Simulation summary

compound  space group  system  method  result  measured
GaYPbCl₆  No. 102  -  HSE06  computed band gap 4.03 eV  -
Ir₃TiBa₄O₁₂  No. 166  -  r2SCAN  resistivity times mean free path along worst axis 71.1 ×10⁻¹⁶ Ω m²; spin polarisation of current -39 %  -
alpha-BiB₃O₆  No. 5  -  r2SCAN  elastic constant (C44) 14.3 GPa; elastic constant (C55) 79.8 GPa; elastic constant (C66) 72.7 GPa; elastic constant (C15) -61.1 GPa; elastic constant (C25) 9.6 GPa; elastic constant (C35) -59.6 GPa  -
CdCu₂SiTe₄  No. 42  -  PBEsol  onset of strong absorption (10 per μm) 1.372 eV; reflectance at 589 nm 35.18 %; refractive index at 589 nm 3.594; extinction coefficient at 589 nm 1.036; refractive index at 193 nm 1.444; extinction coefficient at 193 nm 2.231  -
SnNb₂C MAX phase  -  -  HSEsol  bulk modulus 193 GPa  bulk modulus 180 GPa (MAX phase)
Ni₄BP  No. 123  -  r2SCAN  bulk modulus 222 GPa  -
InAl₃O₄  No. 38  -  PBEsol+D3(BJ)-ATM  formation energy -2.13 eV per atom  -
HgAg₂SCl₂  No. 36  -  r2SCAN+rVV10 shifted to the HSE06 gap  computed onset above band gap 0.52 eV; onset of direct absorption at 10 per μm 3.86 eV; direct absorption at 589 nm 0.00 per μm; efficiency of an ideal solar cell 0.5 μm thick by direct absorption 3.5 %  -
Sr2SbO2Te2  C2/m  -  r2SCAN+rVV10  interband ε2 (3 eV) 6.0; interband ε2 (5 eV) 6.5  -
Zr₃BiF₁₅  No. 2  -  r2SCAN shifted to the HSE06 gap + SOC  refractive index at 589 nm (at 40° from c) 1.63; refractive index at 589 nm (at 20° from a) 1.64; refractive index at 589 nm (at 58° from b) 1.65  -
Ga₇BN₈  No. 8  H interstitial, under the most favorable growth conditions for the defect  r2SCAN with HSE06 band edges  formation energy with Fermi level in mid gap 0.96 eV  -
IrP₂(0 1 0) surface  No. 14  14.5 Å slab  r2SCAN  mean distance to the nearest neighbour 2.243 Å; distance between the film's outermost nuclei 13.15 Å; shortest distance between two atoms 2.190 Å  -
Rb2NpIr3O12  R-3m  -  r2SCAN  states at the Fermi level 0.26 per eV per atom  -
In₃Ni₂Sr₃  No. 12  -  r2SCAN  elastic constant (C44) 27.4 GPa; elastic constant (C55) 10.9 GPa; elastic constant (C66) 39.4 GPa; elastic constant (C15) 4.9 GPa; elastic constant (C25) -1.1 GPa; elastic constant (C35) -2.9 GPa  -
Nb₈AlPr₇O₃₂  No. 5  -  r2SCAN  density 5.90 g/cm³; energy above competing phases 60 meV/atom  -
Cr(110)/Zn(101̄0), fit 2  -  -  r2SCAN+rVV10  work of separation 3.14 J/m²; shortest distance across 2.53 Å; contact potential 0.402 eV  -